r2SCAN predicts that MgAu3Al2 [P4/mmm] has a shear modulus of 24.9 GPa, a Young's modulus of 69.9 GPa, a Poisson's ratio ν of 0.40, a theoretical density of 11.2 g/cm^3, an inverse volume compressibility of 118 GPa and a universal anisotropic index of 2.7.